Computed values

formula	space group	case	method	volume calculated with the PBEsol functional [Å³ per atom]	E_f (PBEsol) [eV/atom]
tetragonal Ti4N5	I4/m	compare: mixture	PBEsol	9.96	-1.649